cubic Laves phase MgCu$_{2}$
functional: rVV10
unit-cell volume (24 atoms): 353.8 Å³